Computed values

compound; space group; system; method; remark; result
Cu2S4Tl2Zr; No. 12; (0 1 0)-oriented surface, 3.7 Å film; HSE06 hybrid DFT; -; calculated band gap 1.75 eV
Au3MoV12; No. 47; -; r2SCAN meta-GGA; -; "plasma frequency 1.79 eV; rms Fermi velocity 1.27 ×10⁵ m/s; resistivity times mean free path 21.5 ×10⁻¹⁶ Ω m²; lowest plasma frequency 1.55 eV; highest plasma frequency 1.98 eV; resistivity times mean free path along best axis 18.0 ×10⁻¹⁶ Ω m²"
BiO6PuSr; No. 163; -; r2SCAN shifted to the HSE06 gap; -; "onset of direct absorption at 1 per μm 2.87 eV; calculated onset above band gap 0.00 eV; onset of direct absorption at 10 per μm 2.95 eV; direct absorption at 589 nm 0.00 per μm; efficiency of an ideal solar cell 0.5 μm thick by direct absorption 6.1 %"
AsFLaRh; No. 129; (1 0 1)-oriented surface, 7.3 Å film; r2SCAN+SOC; doubtful: the gap is so narrow that the bands may be crossed or inverted; calculated smallest direct gap 0.441 eV
CdH5Rb3; No. 140; +1.6% biaxial strain in the (001) plane; DFT (PBEsol); -; static permittivity 9.7
Be2CaN2; No. 140; at 600 K; r2SCAN meta-GGA; -; "cubic forces at classical thermal displacements percent of harmonic 19; four phonon percent of heat carrying phonons scattering 23; tunnelling percent of conductivity 9"
GaLaTe2; No. 11; tellurium-site oxygen, site 2e at 0.7 0.25 0.42; r2SCAN+rVV10 with HSE06 band edges; further charges may be stable; emission width at 300 K (hole capture at charge -2) 0.31 eV
Ag2Mn; No. 12; +1% biaxial strain in the (010) plane; r2SCAN meta-GGA; -; "density of states within about 0.2 eV of the Fermi level 0.412 states/eV per atom; largest spin moment on one atom 4.136 μB"
Cr2Nb16O14TiV; No. 123; j: 0.74, double counting: following, bands: pbesol, kelvin: 600; PBEsol+DMFT at 600 K with J = 0.74 eV; -; magnetic ions' share of the states at the poorer edge of the gap by DMFT, taken as 0 if there is no gap or a wide band sets it 0.00 %
FGeN; No. 36; -; r2SCAN and r2SCAN+rVV10; -; "electronic permittivity 3.37; ionic permittivity 3.43; refractive index 1.84; birefringence 0.284; reflectance below the gap 0.087; electronic polarisability 4.00 Å³ per formula unit"
LuPS4; P21/c; -; r2SCAN+rVV10 and r2SCAN; -; "electron Frohlich coupling 1.49; electron polaron binding 47 meV; electron polaron mass 1.2 m_e; hole Frohlich coupling 1.99; hole polaron binding 63 meV; hole polaron mass 2.6 m_e"
RuAl(110)/VB(111) interface; -; -; r2SCAN+rVV10; -; "work of separation 4.69 J/m²; work of adhesion (at most twice the metal's surface energy) 4.69 J/m²; contact angle 43 degrees; spacing 1.74 Å"
C18H20Au2N8; No. 2; -; r2SCAN + SOC; -; "valence spin splitting 0.00 meV; valence spin splitting coefficient α 0.00 eV Å; conduction spin splitting 0.00 meV; conduction spin splitting coefficient α 0.00 eV Å"
C4H18Cl6Hg3N2O2S2; No. 2; CB electrons; r2SCAN + SOC; -; "Seebeck coefficient at 300 K (doping 1e+18 per cm³) -535 μV/K; Seebeck coefficient at 300 K (doping 1e+19 per cm³) -338 μV/K; Seebeck coefficient at 300 K (doping 1e+20 per cm³) -156 μV/K; Seebeck coefficient at 300 K (doping 1e+21 per cm³) -33 μV/K"
Nb3SiTe6; No. 62; -; r2SCAN+rVV10; -; states at the Fermi level 0.35 per eV per atom
Zr2RuPtSb2; I-42d; -; r2SCAN meta-GGA; -; "shear modulus 68.3 GPa; Young's modulus 178 GPa; Poisson ratio 0.30; density 9.41 g/cm³; hydrostatic bulk modulus 149 GPa; universal anisotropy index 0.01"